Computed values

formula & symmetry & system & lab value & method & remark & heat of formation [eV atom⁻¹] \\
\hline
Ti$_7$W & Im$\bar{3}$m, no. 229 & - & - & r²SCAN & - & 0.09 \\
LiMgPdSb & F$\bar{4}$3m, no. 216 & - & - & GGA-PBE & - & -0.56 \\
NaYZrS$_4$ & P2/m, no. 10 & - & - & r²SCAN & - & -1.95 \\
Sr2Ni5Si3 & R-3m & - & - & r²SCAN+rVV10 & - & -0.53 \\
InAlAsSb & Pmm2, no. 25 & - & - & PET-OMat-S (machine-learned potential) & - & -0.22 \\
RbIO$_3$ & R3m, no. 160 & - & - & HSE & - & -0.86 \\
LaRh$_2$B$_2$C & I4/mmm, no. 139 & - & - & PET-OMat-S (machine-learned potential) & - & -0.62 \\
Mg$_4$H(BH$_4$)$_7$ & Cm, no. 8 & - & - & r²SCAN & - & -0.25 \\
Ca7Al5Si5H3 & P-6m2 & - & - & r²SCAN & - & -0.44 \\
Ta$_6$NbGe & I2$_1$2$_1$2$_1$, no. 24 & - & - & r²SCAN & - & -0.16 \\
VTcBr$_2$Cl$_4$ & C2, no. 5 & - & - & r²SCAN & - & -1.17 \\
LaLu2BiO6 & Pmc21 & no spin & - & GGA-PBE & - & -2.89 \\
ScBeSi & P$\bar{6}$2m, no. 189 & - & - & r²SCAN & - & -0.44 \\
LiY$_2$Si$_2$ & P4/mbm, no. 127 & - & - & GGA-PBE & - & -0.67 \\
HfTa$_2$C$_3$ & I4/mmm, no. 139 & - & - & GGA-PBEsol & - & -0.80 \\
Eu2PtN2 & I4/mmm & - & - & r²SCAN & - & -1.08 \\
Li$_3$ScBi$_2$ & I$\bar{4}$2d, no. 122 & - & - & r²SCAN+rVV10 & - & -0.65 \\
Ag$_4$CoSc$_3$O$_8$ & R$\bar{3}$m, no. 166 & - & - & r²SCAN+rVV10 & - & -2.10 \\
Li$_2$NiCuP$_2$ & P$\bar{4}$m2, no. 115 & - & - & r²SCAN & - & -0.43 \\
Ca$_2$P$_2$O$_7$ & C2/m, no. 12 & - & Ca2P2O7 (tetragonal, P41): formation enthalpy = -3333 kJ/mol & HSE & - & -2.88 \\
B$_3$O$_4$Cl & I4$_1$, no. 80 & - & - & GGA-PBE & - & -2.12 \\
LiGaSi2N4 & Pc & - & - & r²SCAN & - & -1.15 \\
rock-salt LaSe & - & - & formation enthalpy = -398.5 kJ/mol (298.15 K, derived from measured atomisation enthalpy, Knudsen effusion mass spectrometry) & rev-vdW-DF2 & - & -2.01 \\
MoAg & Pmma, no. 51 & - & - & PW91 & - & 0.49 \\
PdSi & P213 & - & PdSi (Pnma): formation enthalpy = -57.8 kJ/mol & GGA-PBEsol & doubtful: it includes the strain energy of another functional's geometry & -0.44 \\
PtGaSi & R$\bar{3}$m, no. 166 & - & - & r²SCAN & - & -0.57 \\
Ba2LaNi & P-3m1 & - & - & r²SCAN & - & -0.09 \\
B$_2$NP & Pmc2$_1$, no. 26 & - & - & GGA-PBEsol & - & -0.46 \\
ScInAl$_2$O$_6$ & P$\bar{3}$m1, no. 164 & - & - & SevenNet-l3i5 (machine-learned potential) & - & -2.77 \\
TlInSe$_2$ & I4/mcm, no. 140 & - & - & HSE06+D3 & - & -0.62 \\
TlZnVO$_4$ & Cc, no. 9 & - & - & r²SCAN & - & -2.00 \\
ErIrPtSi$_2$ & P4/nmm, no. 129 & - & - & GGA-PBE & - & -1.09 \\